Crystal; Space group; Theory; Result
orthorhombic Mg₂CdS₃; Fdd2; PBEsol; "unit cell volume 2229 Å³; number of formula units Z 16; volume per atom 23.22 Å³"
hexagonal Mg₂NiSi; P6₃/mmc; PBE; "unit cell volume 127.8 Å³; number of formula units Z 2; volume per atom 15.98 Å³"
monoclinic In₅Al₂GaN₈; Cm; PBEsol; unit cell volume (32 atoms) 433.6 Å³
TaWS2Te2; P-6m2; r2SCAN+D3(BJ); "unit cell volume 133.0 Å³; number of atoms in the cell 6"
orthorhombic Na₂ZnSn₂S₆; Fdd2; optB86b-vdW; "unit cell volume (88 atoms) 2223 Å³; volume per atom 25.26 Å³"
monoclinic La₁₆Au₂₄Al₇I; Cm; r2SCAN; "unit cell volume 2342 Å³; number of formula units Z 2"
rhombohedral Li₂CdI₄; R3m; r2SCAN+rVV10; "unit cell volume (hexagonal axes) 701.6 Å³; number of formula units Z 3"
monoclinic Ba₄BiAsBr₂; P2/m; r2SCAN+rVV10; "unit cell volume (Z = 1) 322.4 Å³; volume per atom 40.30 Å³"
orthorhombic Ta₃Nb₃Cd₃Ag; Amm2; HSE06; "unit cell volume (20 atoms) 376.8 Å³; volume per atom 18.84 Å³"
orthorhombic CaLu₂O₄; Pnma; r2SCAN; unit cell volume (28 atoms) 367.6 Å³
tetragonal Cs₅AuBr₄; I4/mmm; PBEsol; unit cell volume (20 atoms) 925.6 Å³
rhombohedral Sb; R3̄m; PET-MAD-S 1.6 (machine-learned potential); "unit cell volume (hexagonal axes) 190.1 Å³; number of atoms in the cell 6; volume per atom 31.68 Å³"
cubic Mg₃Ru₂; P4₁32; PBE; "unit cell volume (Z = 4) 335.8 Å³; volume per atom 16.79 Å³"
cubic CoPt₇; Fm3̄m; r2SCAN; unit cell volume (32 atoms) 478.8 Å³
rhombohedral CoAl₃O₆; R32; HSE06; "unit cell volume (hexagonal axes) 506.4 Å³; number of atoms in the cell 60; volume per atom 8.440 Å³"
rhombohedral CdSnO₃; R3c; WC; "unit cell volume (hexagonal axes) 382.2 Å³; number of formula units Z 6; volume per atom 12.74 Å³"